Simulation summary

crystal & space group & case & method & γ [mJ/(mol K²)] \\
\hline
tetragonal Ti-Ni-Co compound TiNiCo$_{2}$ & P4/mmm, No. 123 & 5 GPa & PBEsol+DMFT & 17.940 \\
tetragonal Ir-Co-Al-Ga compound IrCo$_{2}$Al$_{2}$Ga & I4/mmm, No. 139 & - & PBEsol+DMFT & 11.130 \\